Computed values

r2SCAN run on NbMo2O6 (space group P42/mnm), +3% biaxial strain in the (100) plane finished: density of states within about 0.4 eV of the Fermi level = 0.348 states/eV per atom, mean in-plane stress, positive in tension = 8.623 GPa
HSE06 run on Mn2Al (space group Fmmm) finished: density of states within about 0.4 eV of the Fermi level = 0.654 states/eV per atom
WC run on CoPt (space group R3m, no. 160), point defect Ni_Co (site 3 of 4), with 25% nickel finished: density of states within about 0.4 eV of the Fermi level = 1.196 states/eV per atom, spin polarisation near the Fermi level = -50.89 %, net spin moment of the cell = 7.185 μB, largest spin moment on one atom = 1.897 μB
MS-B86bl run on Y3TiB8 (space group P6/mmm, no. 191) finished: density of states within about 0.4 eV of the Fermi level = 0.303 states/eV per atom